Computed values

formula, space group, method, result
Sc5O7, C2/m, "phonons alone in r²SCAN, at 300 K", "r2SCAN electron mean free path at room temperature, including any spin-orbit correction 7.0 nm; phonon-limited electrical resistivity at room temperature 56.20 μΩ cm"
Sr₂PtZn₃, Fmmm, "the Boltzmann equation for a metal (on r²SCAN's electron-phonon coupling, with PBEsol's spin-orbit correction)", "r2SCAN electron mean free path at room temperature, including any spin-orbit correction 8.0 nm; phonon-limited electrical resistivity at room temperature (r2SCAN, including any spin-orbit correction) 23.70 μΩ cm; electrical resistivity of a square nanowire 8 nm wide at room temperature (r2SCAN, with any SOC correction) 30.6 μΩ cm; τ_Drude (300 K, r2SCAN, SOC-corrected where applicable) 11.3 fs; electrical resistivity anisotropy ratio (max/min) 3.00; phonon-limited resistivity along the most conductive direction at room temperature 18.02 μΩ cm"